Computed values

crystal	space group	functional	calculated excess of the least direct gap over the band gap by DD-RSH-CAM [eV]
AgBr	P4/nmm	DD-RSH-CAM with spin-orbit coupling	0.17
MgSi16O32	P2/m	DD-RSH-CAM	0.04